Crystal, Symmetry, Theory, Remark, Result
Ti6MoFe, Fmmm, PET-OMat-S (machine-learned potential), -, cell volume 508.6 Å³; number of formula units Z 4; volume per atom 15.89 Å³
Ag2GeS3, Cmc21, PET-MAD-S 1.6+D3(BJ) (machine-learned potential), -, cell volume 523.9 Å³; number of atoms in the cell 24
Eu2SBr2, R-3m, r2SCAN+rVV10, -, "cell volume (hexagonal axes, 15 atoms) 458.7 Å³; volume per atom 30.58 Å³"
Si4CSnGe2, Cm, PBEsol, -, cell volume 308.9 Å³; number of atoms in the cell 16
Ba2TiO3H, Immm, HSE06, -, cell volume (14 atoms) 213.2 Å³
WMoS2Se2, P-6m2, GFN1-xTB (tight binding), doubtful: it relaxed to a cell whose proportions differ from the given one's by over 8%, cell volume (6 atoms) 109.0 Å³
Hf4AgIn3, I4/mmm, r2SCAN, -, cell volume (Z = 2) 331.6 Å³
HfZrNiS4, Cm, PBEsol, -, cell volume (Z = 2) 257.5 Å³; volume per atom 18.39 Å³